LaZnAl2Si (space group I4mm) / r²SCAN / plasma energy (a) 4.7 eV / plasma energy (c) 5.5 eV